scandium platinum carbide Sc3PtC4 (Immm) | r2SCAN | density of states at the Fermi level 0.17 per eV per atom
BaNb4O6(001) grown on PbSe(100) | r2SCAN+rVV10 (remark: this method failed a lab check: work of separation) | interface separation energy 1.29 J/m²
Ta4Mo3Mn (P4/mmm) | r2SCAN | real part of the dielectric function at 633 nm 0.13 | imaginary permittivity ε″ at 633 nm 20
ordered Zr0.5Ti0.5As (R3m) | PET-OMat-S (machine-learned potential) | C44 86.26 GPa | polycrystalline Poisson's ratio ν (Hill average) 0.267 | longitudinal acoustic velocity (polycrystalline average) 5.680 km s⁻¹ | polycrystalline transverse sound velocity 3.202 km s⁻¹ | elastic Debye temperature θD 396.6 K
calcium silver iridium oxide Ca2AgIrO6 (P1) | r2SCAN | mean Bader atomic volume of silver 15.6 Å^3 | mean Bader atomic volume of calcium 12.0 Å^3 | mean Bader atomic volume of iridium 10.7 Å^3 | mean Bader atomic volume of oxygen 13.2 Å^3
NiCo2Se6 (C2/m) | r2SCAN+rVV10 | heat of formation -0.30 eV atom⁻¹
La3Co7Ni2 (R-3m) | r2SCAN | shear modulus 33.9 GPa | modulus of elasticity 91.7 GPa | Poisson coefficient 0.35 | density 8.42 g/cm^3 | bulk modulus of elasticity 103 GPa | AU 0.63
La-Y compound La7Y (Fm-3m) | r2SCAN | ⟨q_Bader⟩(La) -0.01 e | ⟨q_Bader⟩(Y) 0.08 e
MgIr4B3 (Pmmm) | r2SCAN | single-crystal elastic constant C44 79.4 GPa | single-crystal elastic constant C55 82.1 GPa | single-crystal elastic constant C66 109 GPa
Ba-Au-Zn compound BaAu2Zn3 (P6/mmm) | r2SCAN | CIELAB lightness L* 88 | CIELAB red-green coordinate a* 0.00 | CIELAB b* (+ yellow, − blue) 5 | CIE 1976 a,b chroma 5
silver manganese bromide Ag5MnBr12 (C2/m) | r2SCAN+rVV10 | zz component of the Mn electric-field-gradient tensor in its principal axis system 2.38 ×10²¹ V/m² | Mn quadrupolar asymmetry parameter ηQ 0.01 | magnitude of CQ(Mn) 19.0 MHz | highest Mn NQR frequency 5.70 MHz
europium platinum boride Eu3Pt7B2 (R-3m) | r2SCAN | real part of the dielectric function at 633 nm -7.5 | imaginary permittivity ε″ at 633 nm 19
SrZn2Al6 (P4/mmm) | r2SCAN | V/N 18.4 Å³ per atom
copper selenite (Pbca) | r2SCAN | shear modulus 32.4 GPa | modulus of elasticity 83.1 GPa | Poisson coefficient 0.28 | density 4.93 g/cm^3 | bulk modulus of elasticity 52.1 GPa | AU 3.9
scandium tantalate (Pnc2), V_Sc defect, under the most favorable growth conditions for the defect | r2SCAN with HSE06 band edges (remark: further charges may be stable) | ΔHf (EF = E_VBM + Eg/2) 2.60 eV
ScAg2Au (Pmmn) | r2SCAN | interband contribution to ε2 at 0.5 eV 73 | interband contribution to ε2 at 0.75 eV 32 | interband contribution to ε2 at 1 eV 25 | interband contribution to ε2 at 1.25 eV 23 | interband contribution to ε2 at 1.5 eV 18 | interband contribution to ε2 at 2 eV 17